We ran HSE06 on AlCu4Ga5Sc2 [Cmmm, orthorhombic] and found that its cell volume V is 375.6 Å³ and its number of atoms in the cell is 24.
We ran r2SCAN on Dy3NSe3 [Pnma, orthorhombic] and found that its cell volume V (Z = 4) is 646.8 Å³.
We ran r2SCAN on AuCuHfTi [P4mm, tetragonal] and found that its cell volume V (Z = 1) is 66.89 Å³.
We ran PBEsol on GdLaNO [P2/m, monoclinic] and found that its cell volume V is 126.3 Å³, its number of formula units Z is 2 and its volume per atom is 15.79 Å³.
We ran r2SCAN on In2Ni5Sn [I4/mmm, tetragonal] and found that its cell volume V is 223.5 Å³, its number of atoms in the cell is 16 and its volume per atom is 13.97 Å³.
We ran SevenNet-0 (machine-learned potential) on FeGa2Pt [P4/mmm, tetragonal] and found that its cell volume V is 56.74 Å³ and its number of atoms in the cell is 4.
We ran r2SCAN on KBaScGe2O7 [Cc] and found that its cell volume V is 689.3 Å³ and its number of formula units Z is 4.
When lanthanum lutetium oxide [P-6m2, hexagonal] is calculated with HSE06, the cell volume V (5 atoms) is 99.97 Å³ and the volume per atom is 19.99 Å³.
When zirconium disilicide [Fddd, orthorhombic] is calculated with PET-OMAD-S (machine-learned potential), the cell volume V (Z = 8) is 389.7 Å³ and the volume per atom is 16.24 Å³.
We ran r2SCAN on Ba2IKO6 [R-3, rhombohedral] and found that its cell volume V (hexagonal axes, 30 atoms) is 488.4 Å³.
We ran PBEsol on beryllium [P6_3/mmc, hexagonal] and found that its cell volume V (2 atoms) is 15.68 Å³.
We ran SevenNet-0 (machine-learned potential) on PtCu3Al8 [C2] and found that its cell volume V is 365.0 Å³ and its number of atoms in the cell is 24.
We ran r2SCAN on Li2SnN2 [P-3m1] and found that its cell volume V (Z = 1) is 49.94 Å³ and its volume per atom is 9.987 Å³.
We ran PET-OMAD-S (machine-learned potential) on Ag2ZnPbSe4 [I-4] and found that its cell volume V is 421.7 Å³, its number of atoms in the cell is 16 and its volume per atom is 26.35 Å³.
When CaCdO2 [P4/nmm, tetragonal] is calculated with SevenNet-l3i5 (machine-learned potential), the cell volume V (Z = 2) is 111.1 Å³ and the volume per atom is 13.89 Å³.
When AgNaO2 [Cmcm, orthorhombic] is calculated with PBEsol, the cell volume V (16 atoms) is 232.1 Å³.